Simulation summary

F-43m AlAs(110) on F-43m AlP(110) was studied in hybrid DFT (HSE06) (remark: this method missed its lab check), where its conduction band lineup (AlAs measured from AlP) equals 0.41 eV.

the CdSe(110) [F4̄3m]/ZnTe(110) [F4̄3m] heterointerface was studied in r²SCAN+rVV10 with HSE06 band edges, where its conduction band lineup (CdSe measured from ZnTe) equals -1.46 eV. Measurements on the interface of ZnTe with CdSe find a conduction band offset of 1.35 eV (ZnTe's edge is the higher, film).

the GeSb₂Te₄(0001) [R3̄m]/B(101̄1) [R3̄m] heterointerface was studied in r²SCAN+rVV10 with HSE06 band edges, where its conduction band lineup (GeSb₂Te₄ measured from B) equals -1.96 eV.

Within r²SCAN+rVV10 with HSE06 band edges, Pm-3m Sr3BiN(110) on F-43m InSb(110) is found to have a conduction band lineup (Sr₃BiN measured from InSb) of 0.64 eV.

Within r²SCAN+rVV10 with HSE06 band edges, P4/nmm BiOF(001) on Ia-3 Lu2O3(100) is found to have a conduction band lineup (BiOF measured from Lu₂O₃) of -1.57 eV.